First-principles data

Calculations on the (1 0 1) face of C₂NdPa (No. 10) with r²SCAN yield a surface energy of 1.13 J/m².
With PET-OMat-S (machine-learned potential), we obtain for ScMn2Si2 (I4/mmm) a lowest optical phonon at the zone centre (negative if imaginary) of 183.3 cm⁻¹.
With vdW-DF2, we obtain for NiPd₂Ta (No. 123) a lowest optical phonon at the zone centre (negative if imaginary) of 86.19 cm⁻¹.
Calculations on Mg3Pt (P63cm) with r²SCAN yield a unscreened plasma energy of free electrons of 4.83 eV, a lowest plasmon of 13.43 eV, a plasmonic quality −ε1/ε2 at 633 nm of 0.57, a sunlight absorbed by an opaque piece of 28 %, a daylight through a 10 nm film of 29 % and a width of hyperbolic range of 0.00 eV.
With r²SCAN, we obtain for LaPRh₂Sn (No. 129) a plasma frequency of 3.76 eV, a rms Fermi velocity of 4.39 ×10⁵ m/s, a resistivity times mean free path of 16.0 ×10⁻¹⁶ Ω m², a lowest plasma frequency of 3.18 eV, a highest plasma frequency of 4.01 eV and a resistivity times mean free path along best axis of 13.8 ×10⁻¹⁶ Ω m².
Calculations on an interstitial hydrogen atom in LiMo₄Nd₂O₁₆Tl (No. 15) with r²SCAN with HSE06 band edges (remark: 4f levels left out) yield a transition level above valence band (+1/0) of 2.54 eV, a transition level below conduction band (+1/0) of 1.27 eV and a transition level above valence band (0/-1) of 3.73 eV.
With r²SCAN+rVV10, we obtain for HgBi2 (C2/c) (remark: metallic, and in good metals electrons carry most of the heat) a bulk over shear modulus of 4.44, a longitudinal sound speed of 2.16 km/s, a transverse sound speed of 0.90 km/s, a mean sound speed of 1.01 km/s, a Debye temperature of 96 K and a minimum lattice thermal conductivity of 0.22 W/(m K).
With r²SCAN+rVV10 and r²SCAN, we obtain for Al₂SeTe₂ (No. 44) an electron Frohlich coupling of 0.562, an electron polaron binding of 19 meV, an electron polaron mass of 0.42 m_e, a hole Frohlich coupling of 1.01, a hole polaron binding of 36 meV and a hole polaron mass of 1.5 m_e.
With r²SCAN, we obtain for Co₂In₂Si₃ (No. 164) an energy of formation of -0.25 eV per atom.
With r²SCAN with HSE06 band edges, we obtain for a vacant gallium site in Ga₂Na₈O₇ (No. 14) (4e site, x = 0.19, y = 0.72, z = 0.15, in the growth limit that most favours the defect) (remark: further charges may be stable) a formation energy with Fermi level in mid gap of 2.93 eV.
Calculations on O₂ScSeY (No. 11) with r²SCAN yield a mean phonon frequency (Y) of 183 cm-1, a mean phonon frequency (Sc) of 267 cm-1, a mean phonon frequency (O) of 442 cm-1 and a mean phonon frequency (Se) of 126 cm-1.
Calculations on BaBiO₆SbSr (No. 2) with r²SCAN yield an energy above hull of 19 meV/atom, a cohesive energy of 4.79 eV/atom, a density of 7.09 g/cm³ and a formation energy with spin-orbit coupling of -2.168 eV/atom.
With r²SCAN+rVV10, we obtain for BaLiLuSe₃ (No. 63) an energy above hull of 0.0 meV/atom, a cohesive energy of 4.85 eV/atom and a density of 6.07 g/cm³.
With r²SCAN+rVV10, we obtain for Cs₂MgPbTe₄ (No. 70) a volume of 44.1 Å³ per atom.
Calculations on As₂Se₃ (No. 12) ([100] axis strained by +3%, remaining dimensions unchanged) with HSE06+D3(BJ) yield a lowest optical phonon at the zone centre (negative if imaginary) of 52.08 cm⁻¹.
Calculations on HfIr₅Nb₄ (No. 123) with r²SCAN yield a states at Fermi level with spin-orbit coupling of 0.74 per eV per atom and a cohesive energy with spin-orbit coupling of 6.97 eV/atom.
With PBEsol, we obtain for Cr₃Mo₃Si₂ (No. 148) (pressure: 7.5 GPa) a volume of 12.5 Å³ per atom.
Calculations on a ruthenium atom occupying a hafnium site in non-crystalline La₁₈.₁₈Hf₁₈.₁₈O₆₃.₆₄ (at.%) (mean of the individual site values) with r²SCAN (remark: the same calculation in HSE06 failed its lab check; a learned potential made the glass) yield a transition level above valence band (+2/+1) of 0.20 eV, a transition level above valence band (+1/0) of 1.61 eV, a transition level above valence band (0/-1) of 2.22 eV and a transition level above valence band (-1/-2) of 2.65 eV.
With r²SCAN+rVV10, we obtain for LaAlO₃(11−20) with a V(110) overlayer (remark: this method failed a lab check: a work of adhesion's change between two substrates) a work of separation of 2.37 J/m², a work of adhesion (at most twice the metal's surface energy) of 2.37 J/m² and a contact angle of 101 degrees.
With HSE06, we obtain for BiKLaRbSe₄ (No. 10) a calculated band gap of 2.42 eV.
With r²SCAN+rVV10, we obtain for the (2 1 0) face of B1 SeSr (terminated by SeSr over SeSr) a tensile surface stress averaged over directions of 0.4 N/m.
With r²SCAN, we obtain for ThTi2O6 (C2/c) a rms displacement along one axis at 298 K (Th) of 0.066 Å, a rms displacement along one axis at 298 K (Ti) of 0.069 Å and a rms displacement along one axis at 298 K (O) of 0.080 Å.
Calculations on Rb2LiMnH6 (P-3m1) with LDA yield an energy of formation of -0.30 eV per atom.
Calculations on As₆BaPd₄ (No. 15) with HSE06 yield a calculated least direct gap of 0.22 eV, a calculated band gap with spin-orbit coupling of 0.16 eV and a calculated least direct gap with spin-orbit coupling of 0.22 eV.
With r²SCAN, we obtain for AlGa₃Zr₃ (No. 12) an interband ε2 (0.5 eV) of 78, an interband ε2 (0.75 eV) of 40, an interband ε2 (1 eV) of 24, an interband ε2 (1.25 eV) of 22, an interband ε2 (1.5 eV) of 22 and an interband ε2 (2 eV) of 18.
With r²SCAN, we obtain for Au₂Pd₄Y (No. 139) a field gradient Vzz (Y) of 2.14 ×10²¹ V/m², a field gradient's asymmetry (Y) of 0.00, a field gradient Vzz (Pd) of 9.67 ×10²¹ V/m², a quadrupole coupling size (Pd) of 154 MHz and a highest NQR line (Pd) of 45.9 MHz.
Calculations on CaGa₂O₆Sn (No. 148) with r²SCAN shifted to the HSE06 gap yield an onset of direct absorption at 1 per μm of 5.23 eV, a calculated onset above band gap of 0.25 eV, an onset of direct absorption at 10 per μm of 5.77 eV, a direct absorption at 589 nm of 0.00 per μm and an efficiency of an ideal solar cell 0.5 μm thick by direct absorption of 0.0 %.
Calculations on CuLi₂RbSe₂ (No. 139) with r²SCAN+rVV10 shifted to the HSE06 gap yield an onset of direct absorption at 1 per μm of 4.00 eV, a calculated onset above band gap of 0.73 eV, an onset of direct absorption at 10 per μm of 4.19 eV, a direct absorption at 589 nm of 0.00 per μm and an efficiency of an ideal solar cell 0.5 μm thick by direct absorption of 0.1 %.
With r²SCAN, we obtain for Li4Ca3Mn2N6 (C2/m) a mean Bader charge (Li) of 0.86 e, a mean Bader charge (Ca) of 1.44 e, a mean Bader charge (Mn) of 1.31 e and a mean Bader charge (N) of -1.73 e.
With r²SCAN+rVV10 with HSE06 band edges, we obtain for P6₃/mmc Ti(0001) deposited on I4₁/amd YPO₄(110) (remark: this method failed a lab check: a barrier's change between two metals on one substrate) an electron barrier of 2.17 eV and a hole barrier of 5.70 eV.
Calculations on Cs3Li2UCl9 (P-3m1) with r²SCAN+U shifted to the HSE06 gap yield a refractive index at long wavelengths of 1.68, an electronic permittivity of 2.81, a refractive index at 589 nm of 1.70, a birefringence at long wavelengths of 0.002, a birefringence at 589 nm of 0.002 and a Abbe number of 41.
With r²SCAN, we obtain for N₈PuRe₂Sr₃ (No. 164) a net moment of 0.00 μB per atom.